Calculated properties

compound & space group & method & result \\
\hline
ordered MgTe₀.₇₅S₀.₂₅ & Pmm2, orthorhombic & HSE06 & cell volume V 244.9 Å³; number of atoms in the cell 8; volume per atom 30.61 Å³ \\
Rb₂Ni₅Se₅ & I4/m, tetragonal & r²SCAN & cell volume V (48 atoms) 1060 Å³ \\
NaF (sodium fluoride) & P6₃/mmc, hexagonal & LDA & cell volume V 55.97 Å³; number of atoms in the cell 4 \\
HfSe₂I₂ & C2/m, monoclinic & HSE06+D3(BJ) & cell volume V (20 atoms) 601.2 Å³ \\